Calculated properties

crystal; symmetry; system; method; remark; result; measured
SrMnF5; C2/c; Co substituting for Mn, 1 in 4; r2SCAN; not the ground state; "a-axis length 9.337 Å; b-axis length 6.594 Å; unit-cell edge length c 8.065 Å; ⟨d⟩ from the doped site to its 6 NNs 1.930 Å; change in average atomic volume -0.534 %"; -
Sr3Ag2O5; Immm; -; r2SCAN; -; "lightness (L*) 50; a* 12; b* 11; chroma C* 16"; -
Y3IrSn; No. 63; -; r2SCAN; -; "unscreened Drude ħω_p 2.70 eV; lowest of the three principal unscreened plasma energies 2.57 eV; lowest volume plasmon energy E_p 13.21 eV; solar absorptance of an opaque sample 47 %; visible light transmission (VLT) through a 10 nm film 29 %; bandwidth of hyperbolic dispersion 0.00 eV"; -
Ta4NbW; No. 12; (010) in-plane biaxial strain of +1.6%; PET-OMAD-S (machine-learned potential); -; "E_strained − E_unstrained 5.026 meV/atom; half-trace of the in-plane stress tensor (compression negative) 3.082 GPa"; -
X2 phase yttrium orthosilicate; -; As substitutional on Si; r²SCAN with HSE06 band edges; -; "(+1/-1) CTL above the VBM 4.05 eV; (+1/-1) CTL below the CBM 2.46 eV; (-1/-3) CTL above the VBM 5.26 eV; (-1/-3) CTL below the CBM 1.25 eV"; -
AgIrO4; P-1; -; r2SCAN; -; "B/G 2.52; longitudinal wave velocity 4.16 km/s; shear wave velocity 2.12 km/s; average sound speed v_avg 2.38 km/s; Debye temperature (Θ_D) 307 K; minimum lattice thermal conductivity κ_min 0.88 W/m-K"; -
antifluorite Mg2Ge; Fm-3m; -; GW (G0W0@r²SCAN); -; "calculated minimum direct band gap 1.92 eV; quasi-particle pole strength at the valence band top 0.77; quasiparticle weight at the conduction band minimum 0.78; calculated E_gap with SO coupling 0.69 eV; calculated SOC-corrected minimum direct gap 1.86 eV"; smallest direct gap = 1.64 eV, band gap = 0.57 eV (CaF2 type, indirect, optical)
SnZnS2; P3m1; -; rev-vdW-DF2; -; "isotropic shear modulus μ (Hill approximation) 17.00 GPa; E_Hill 43.46 GPa; elastic stiffness coefficient c11 78.63 GPa; elastic stiffness coefficient c12 34.49 GPa; elastic stiffness coefficient c13 11.61 GPa; elastic stiffness coefficient c33 43.14 GPa"; -